Simulation summary

| crystal | symmetry | system | functional | charge-state transition level (1+/1-) referenced to the VBM [eV] | charge-state transition level (1+/1-) under the CBM [eV] |
|---|---|---|---|---|---|
| Si2ON2 | Cmc21 | interstitial H | HSE | 3.87 | 2.72 |